When La<sub>5</sub>Sn<sub>2</sub>Ge (No. 55) is calculated with GGA-PBEsol, the cell volume (Z = 2) is 505.9 Å³.

We ran r²SCAN on VGeSi (No. 43) and found that its volume of the unit cell is 323.7 Å³ and its number of atoms in the cell is 24.

When HfZr<sub>5</sub>Sn<sub>2</sub>Ge (No. 38) is calculated with GGA-PBEsol, the conventional cell volume (Z = 2) is 383.4 Å³ and the volume per atom is 21.30 Å³.

We ran MACE-MPA-0 (machine-learned potential) on Pb3ZnSe3Te (Pmm2) and found that its unit cell volume is 299.9 Å³ and its number of atoms in the cell is 8.

We ran r2SCAN+D3(BJ)-ATM on YLuGa<sub>2</sub>Te<sub>6</sub> (No. 8) and found that its conventional cell volume (20 atoms) is 673.7 Å³.

We ran r²SCAN on Co<sub>2</sub>AlGe (No. 187) and found that its unit cell volume (4 atoms) is 49.52 Å³ and its volume per atom is 12.38 Å³.

When PdCoPt<sub>2</sub> (No. 123) is calculated with EAM (force field), the volume of the conventional unit cell (4 atoms) is 55.53 Å³.

We ran r²SCAN on V<sub>3</sub>Cr<sub>5</sub> (No. 65) and found that its unit cell volume (Z = 2) is 205.3 Å³.

We ran HSE on NaCa<sub>2</sub>Mg<sub>2</sub>V<sub>3</sub>O<sub>12</sub> (No. 142) and found that its unit cell volume is 1910 Å³ and its number of formula units Z is 8.

When Mn3WB8 (Fmmm) is calculated with r2SCAN+rVV10, the conventional cell volume is 402.0 Å³ and the number of formula units Z is 4.

When TaMoN<sub>2</sub> (No. 187) is calculated with r²SCAN, the unit cell volume (4 atoms) is 41.80 Å³.

We ran PBE+U on Ac<sub>2</sub>NiCoO<sub>6</sub> (No. 148) and found that its cell volume V (hexagonal axes, Z = 3) is 371.4 Å³.

We ran GGA-PBE on LaTiTaO6 (P312) and found that its cell volume (9 atoms) is 124.3 Å³ and its volume per atom is 13.81 Å³.

When CsCl-type TmAu (Pm-3m) is calculated with vdW-DF3-opt2, the cell volume V (2 atoms) is 43.46 Å³.

We ran SCAN+rVV10 on Na<sub>3</sub>PO<sub>4</sub> (trisodium phosphate) (No. 121) and found that its volume of the unit cell (16 atoms) is 210.7 Å³.

When Ta<sub>6</sub>V<sub>5</sub>Ru (No. 71) is calculated with r²SCAN, the volume of the conventional unit cell is 379.2 Å³ and the number of formula units Z is 2.